DFT results

DFT-r2SCAN predicts that NbSc2 [C2/m] has a bulk modulus of 81 GPa. DFT-r2SCAN predicts that PuB2 [P6/mmm] has a Drude plasma frequency of 3.82 eV, a root-mean-square Fermi velocity of 2.90 ×10⁵ m/s, a bulk resistivity × electron mean free path of 10.9 ×10⁻¹⁶ Ω m², a lowest plasma frequency ω_p of 3.35 eV, a largest intraband plasma frequency of 4.03 eV and a product of resistivity and electron mean free path along the most favourable axis of 9.86 ×10⁻¹⁶ Ω m². DFT-r2SCAN gives GaHfF5 [C2/c] a volume of 17.4 Å3/atom. DFT-PBEsol gives CoCu2I4 [Fmm2] a ΔE_f of -0.26 eV/atom. DFT-r2SCAN gives Sn6Ru4Ba [I-42m] a Drude plasma frequency of 1.05 eV, a root-mean-square Fermi velocity of 1.39 ×10⁵ m/s, a bulk resistivity × electron mean free path of 69.8 ×10⁻¹⁶ Ω m², a lowest plasma frequency ω_p of 0.90 eV, a largest intraband plasma frequency of 1.31 eV and a product of resistivity and electron mean free path along the most favourable axis of 47.0 ×10⁻¹⁶ Ω m². DFT-r2SCAN gives InRuCe [C2/m] an interband part of Im ε(ω) at a photon energy of 0.5 eV of 39, an interband part of Im ε(ω) at a photon energy of 0.75 eV of 35, an interband part of Im ε(ω) at a photon energy of 1 eV of 29, an interband part of Im ε(ω) at a photon energy of 1.25 eV of 24, an interband part of Im ε(ω) at a photon energy of 1.5 eV of 22 and an interband part of Im ε(ω) at a photon energy of 2 eV of 18. SevenNet-0 (machine-learned potential) predicts that MgGa5 [P-62m] has a lowest zone-center optical phonon frequency (negative if imaginary) of 36.09 cm⁻¹. r2SCAN+rVV10 with HSE06 band edges predicts that a PtSeTe/ZrNCl van der Waals heterostructure (remark: this method failed a lab check: barrier for holes) has a valence band offset (bottom layer relative to the top layer) of -2.61 eV. DFT-PBEsol gives Pb3Ge11 [R3m] (remark: metallic, and in good metals electrons carry most of the heat; the lattice part leaves out scattering by electrons, so may be too high) a lowest zone-center optical phonon frequency (negative if imaginary) of 21.61 cm⁻¹, a lattice thermal conductivity (κ_xx + κ_yy + κ_zz)/3 at 300 K of 5.398 W/(m K), a κ_L perpendicular to c at 300 K of 6.745 W/(m K) and a lattice thermal conductivity (κ_xx + κ_yy + κ_zz)/3 at 300 K with one isotope per element of 5.670 W/(m K). r2SCAN+rVV10 gives AlCu2Ti [Fm-3m] a density of states within about 0.4 eV of the Fermi energy of 0.398 states/eV per atom. DFT-r2SCAN gives W2VNb6 [C2/m] a bulk modulus of 199 GPa. DFT-r2SCAN gives Zr2Sn [Pnma] a DOS at E_F with SOC of 0.78 per eV per atom. r2SCAN+rVV10 predicts that ZnS(110) [F-43m] deposited on CaTiO3(100) [Pnma] has a separation work of 1.12 J m⁻², a minimum distance across the interface d_min of 2.01 Å and a potential step due to the interface dipole of 1.47 eV. r2SCAN+rVV10 predicts that CuSe2Br6 [P-1] has a splitting between the top valence band and the next same-spin band of 0.52 eV. r2SCAN+U gives Cu2AcPbF8 [I-4] a Drude plasma frequency of 0.27 eV, a root-mean-square Fermi velocity of 0.19 ×10⁵ m/s, a bulk resistivity × electron mean free path of 135 ×10⁻¹⁶ Ω m², a lowest plasma frequency ω_p of 0.26 eV, a largest intraband plasma frequency of 0.28 eV and a product of resistivity and electron mean free path along the most favourable axis of 130 ×10⁻¹⁶ Ω m². r2SCAN+rVV10 gives AlP(100) [F-43m] deposited on InGaAs2(001) [P-4m2] [zincblende (100)] a minimum distance across the interface d_min of 2.31 Å.